r2SCAN run on Al2GaPdSc3Ge2 (Amm2) finished: average Bader volume per Sc atom = 11.7 Å³, average Bader volume per Pd atom = 28.0 Å³, average Bader volume per Ga atom = 18.1 Å³, average Bader volume per Al atom = 9.9 Å³, average Bader volume per Ge atom = 28.0 Å³
r2SCAN run on NaCl-type NpS finished: average Bader volume per Np atom = 21.5 Å³, average Bader volume per S atom = 23.9 Å³
r2SCAN run on Rb2Pt3ZrS6 (Fmmm) finished: average Bader volume per Rb atom = 28.6 Å³, average Bader volume per Pt atom = 21.4 Å³, average Bader volume per Zr atom = 12.3 Å³, average Bader volume per S atom = 27.1 Å³
r2SCAN run on Pd7Ca3Si4 (C2/m) finished: average Bader volume per Ca atom = 12.4 Å³, average Bader volume per Pd atom = 20.1 Å³, average Bader volume per Si atom = 15.5 Å³
r2SCAN+rVV10 run on InMnCuTe3 (Cm) finished: average Bader volume per Cu atom = 17.2 Å³, average Bader volume per Mn atom = 17.2 Å³, average Bader volume per In atom = 24.4 Å³, average Bader volume per Te atom = 40.6 Å³
r2SCAN run on VNb4Ta5 (P4/mmm) finished: average Bader volume per Ta atom = 19.0 Å³, average Bader volume per Nb atom = 17.2 Å³, average Bader volume per V atom = 13.3 Å³
r2SCAN run on Pb2GeSe4O12 (P21/c) finished: average Bader volume per Pb atom = 22.2 Å³, average Bader volume per Ge atom = 6.1 Å³, average Bader volume per Se atom = 14.8 Å³, average Bader volume per O atom = 14.0 Å³
r2SCAN run on Ca2MnIr2 (Immm) finished: average Bader volume per Ca atom = 13.7 Å³, average Bader volume per Mn atom = 17.2 Å³, average Bader volume per Ir atom = 29.4 Å³
r2SCAN+rVV10 run on HfKSe2F (P21/m) finished: average Bader volume per K atom = 20.5 Å³, average Bader volume per Hf atom = 12.6 Å³, average Bader volume per Se atom = 36.6 Å³, average Bader volume per F atom = 16.1 Å³
r2SCAN run on IrNiZrSc (F-43m) finished: average Bader volume per Sc atom = 10.1 Å³, average Bader volume per Zr atom = 13.4 Å³, average Bader volume per Ni atom = 17.0 Å³, average Bader volume per Ir atom = 26.4 Å³
r2SCAN run on Al2AgTa (P4/mmm) finished: average Bader volume per Ta atom = 19.6 Å³, average Bader volume per Ag atom = 20.1 Å³, average Bader volume per Al atom = 12.9 Å³
r2SCAN run on BeLuLa3S7 (P63) finished: average Bader volume per La atom = 21.6 Å³, average Bader volume per Lu atom = 12.7 Å³, average Bader volume per Be atom = 2.1 Å³, average Bader volume per S atom = 29.2 Å³